We ran revPBE+D3 on Ba3Cr2O8 (R-3m) and found that its μ_spin(Cr) is 0.72 Bohr magnetons.